GGA-PBEsol run on TaNi2Si2 [I4/mmm] finished: conventional cell volume (Z = 2) = 125.9 Å³, volume per atom = 12.59 Å³
GGA-PBE run on Sc2InGaN4 (scandium indium gallium nitride) [Cmmm, orthorhombic] finished: conventional cell volume = 185.0 Å³, number of atoms in the cell = 16
HISS run on intermetallic NbMoV4 [I-4m2, tetragonal] finished: unit-cell volume = 170.8 Å³, number of atoms in the cell = 12
SevenNet-l3i5 (machine-learned potential) run on Nb2B3 (niobium boride) [Cmcm, orthorhombic] finished: cell volume V = 204.7 Å³, number of atoms in the cell = 20
BEEF-vdW run on CaMnIrGe2 (calcium manganese iridium germanide) [I-4m2, tetragonal] finished: cell volume (10 atoms) = 181.8 Å³
GGA-PBE run on Cr3NiAs4 (chromium nickel arsenide) [Pmma, orthorhombic] finished: cell volume V = 251.4 Å³, number of formula units Z = 2, volume per atom = 15.71 Å³
r²SCAN run on intermetallic TiCu4Au [F-43m, cubic] finished: unit-cell volume (Z = 4) = 313.4 Å³
r²SCAN run on ScGaAlN3 (scandium gallium aluminum nitride) [P3m1, trigonal] finished: volume of the unit cell = 58.28 Å³, number of atoms in the cell = 6
r2SCAN+U run on 1T-manganese dioxide [P-3m1, trigonal] finished: volume of the unit cell (3 atoms) = 33.33 Å³
AM05 run on InGa2SbN4 [R3m, rhombohedral] finished: unit cell volume (hexagonal axes) = 330.1 Å³, number of formula units Z = 3
r²SCAN run on Li2Pd5P3 [C2/c] finished: volume of the unit cell = 611.2 Å³, number of atoms in the cell = 40
r2SCAN+rVV10 run on MgCdZn2Te4 (magnesium cadmium zinc telluride) [I-42m, tetragonal] finished: cell volume V = 495.4 Å³, number of atoms in the cell = 16, volume per atom = 30.96 Å³
r²SCAN run on SrYScO4 (strontium yttrium scandium oxide) [P-62m, hexagonal] finished: volume of the unit cell = 277.4 Å³, number of formula units Z = 3
r²SCAN run on hcp Rh [P63/mmc] finished: unit cell volume (2 atoms) = 27.52 Å³
HSEsol run on vacancy-ordered double perovskite cesium hafnium bromide finished: unit-cell volume (36 atoms) = 1287 Å³
r2SCAN+rVV10 run on PdSeO3 [C2/m] finished: volume of the conventional unit cell = 290.6 Å³, number of formula units Z = 4
GGA-PBEsol run on NaAlSnPbO6 [R3, rhombohedral] finished: cell volume V (hexagonal axes, Z = 3) = 355.3 Å³
SevenNet-0 (machine-learned potential) run on intermetallic SmFe2Pb2 [I4/mmm, tetragonal] finished: volume of the conventional unit cell (10 atoms) = 206.6 Å³
r²SCAN run on Ni5Ga2P (nickel gallium phosphide) [Pbam, orthorhombic] finished: unit-cell volume = 181.1 Å³, number of atoms in the cell = 16, volume per atom = 11.32 Å³
EAM (force field) run on intermetallic CoNiCu2 [P4mm, tetragonal] finished: unit cell volume (4 atoms) = 45.76 Å³
PET-OMAD-S (machine-learned potential) run on BaPt3Ga4 [P4/mmm] finished: unit cell volume (Z = 1) = 155.7 Å³, volume per atom = 19.46 Å³
PET-OMat-S (machine-learned potential) run on intermetallic ScW5 [C2/m, monoclinic] finished: conventional cell volume = 200.3 Å³, number of atoms in the cell = 12
r²SCAN run on K3RbBr4 (potassium rubidium bromide) [Cmmm, orthorhombic] finished: cell volume V = 599.4 Å³, number of formula units Z = 2, volume per atom = 37.46 Å³
r²SCAN run on strontium oxide [P6_3/mmc, hexagonal] finished: volume of the conventional unit cell = 81.24 Å³, number of atoms in the cell = 4